Computed values

With r2SCAN with hybrid band edges, we obtain for the a-Be0.7La0.3O1.15/GaN heterojunction (remark: a learned potential made the glass; this method failed a lab check: barrier for electrons) an electron barrier of 2.106 eV.

With r2SCAN+rVV10, we obtain for amorphous Al0.54Hf0.26Si0.12Y0.08O1.69 (remark: a learned potential made the glass; this method failed its lab check; its conductivities tend to be low) a Allen-Feldman thermal conductivity (600 K) of 1.16 W/(m K).

Calculations on a TiIr/α-Ga2O3(11-20) Schottky junction with r2SCAN with HSE06 band edges (remark: this method failed its lab check) yield an electron barrier of 0.64 eV and a hole barrier of 3.98 eV.

With DFT (r2SCAN), we obtain for NaRuO2 in C2/m a net moment of 0.25 μB/atom.

Calculations on N on Se's site in Y3CuGeSe7 in P63 (site 6c at 0.09 0.57 0.75) with hybrid DFT (HSE06) yield a transition level above valence band (0/-1) of 0.11 eV and a transition level below conduction band (0/-1) of 1.96 eV.

With hybrid DFT (HSE06), we obtain for Na4OBr2 in I4/mmm a computed least direct gap of 3.46 eV.

Calculations on holes trapped by the film itself in amorphous O-La (40 at.% La, balance O) (mean of the individual site values) with DFT (r2SCAN) (remark: the same calculation in HSE06 failed its lab check; a learned potential made the glass) yield a transition level above valence band (+2/+1) of 0.80 eV, a transition level above valence band (+1/0) of 0.21 eV and a transition level above valence band (+2/0) of 0.51 eV.

With DFT (r2SCAN), we obtain for Ca2Cu3Zn4Al in P-4m2 a shear modulus of 15.5 GPa, a Young's modulus of 43.0 GPa, a Poisson ratio of 0.39, a density of 5.25 g/cm³, a hydrostatic bulk modulus of 60.0 GPa and a universal anisotropy index of 6.7.